## MgGeF6 (P-31c, trigonal)
HSE06+BSE results
binding energy E_bind of the lowest momentum-direct exciton: 2.586 eV
lowest bright exciton energy: 6.435 eV
onset of the high-absorption region (α ≥ 10/μm): 6.304 eV
reflectance (589 nm): 3.868 %
real refractive index (589 nm): 1.490

## Lu2CrO6 (I-42m), +3% shear strain between [110] and [001]
HSE06+BSE results
remark: doubtful
binding energy E_bind of the lowest momentum-direct exciton: 1.666 eV
lowest bright exciton energy: 3.260 eV

## pyrophyllite dehydroxylate (Al2Si4O11)
HSE06+BSE results
binding energy E_bind of the lowest momentum-direct exciton: 1.288 eV
lowest bright exciton energy: 4.862 eV
n(589 nm) with excitonic effects: 1.563

## cubic Ca2Sn, (111) surface, d_slab = 8.6 Å
HSE06+BSE results
binding energy E_bind of the lowest momentum-direct exciton: 0.449 eV
lowest bright exciton energy: 0.989 eV

## ZrO2 (P42/nmc)
HSE06+BSE results
binding energy E_bind of the lowest momentum-direct exciton: 0.370 eV
lowest bright exciton energy: 5.460 eV
n(589 nm) with excitonic effects: 2.337
observed: ZrO2 (tetragonal, P42/nmc): refractive index 2.05 (film, visible region, approximate)

## ScGe2NbO8 (I-4m2, tetragonal)
HSE06+BSE results
binding energy E_bind of the lowest momentum-direct exciton: 0.780 eV
lowest bright exciton energy: 4.306 eV
n(589 nm) with excitonic effects: 2.260

## Ca2ScTaO6 (Fm-3m, cubic)
G0W0+BSE results
binding energy E_bind of the lowest momentum-direct exciton: 0.595 eV
n(589 nm) with excitonic effects: 2.088

## SiH4 (C2/c, monoclinic), P = 8 GPa
HSE06+BSE results
binding energy E_bind of the lowest momentum-direct exciton: 0.519 eV
lowest bright exciton energy: 5.628 eV
n(589 nm) with excitonic effects: 2.147

## SrO2 (Cmcm, orthorhombic), biaxial ε∥ = +2%, (001) plane
HSE06+BSE results
binding energy E_bind of the lowest momentum-direct exciton: 2.764 eV

## N (P-1, triclinic), P = 3 GPa
HSE06+BSE results
binding energy E_bind of the lowest momentum-direct exciton: 4.664 eV
lowest bright exciton energy: 7.436 eV
n(589 nm) with excitonic effects: 1.529
observed: N2 (solid) at ambient pressure: refractive index 1.22 (at 488 nm, 60 K)

## LaCl3 (P63/mmc, hexagonal)
HSE06+BSE results
remark: doubtful
binding energy E_bind of the lowest momentum-direct exciton: 0.721 eV
lowest bright exciton energy: 4.254 eV
n(589 nm) with excitonic effects: 2.074
observed: LaCl3 (hexagonal, P63/m): refractive index 1.9

## KZn2BO3Cl2 (R32, rhombohedral), biaxially strained by +1.5% in the (0001) plane, cell otherwise fixed
HSE06+BSE results
binding energy E_bind of the lowest momentum-direct exciton: 1.130 eV
lowest bright exciton energy: 4.768 eV
n(589 nm) with excitonic effects: 1.671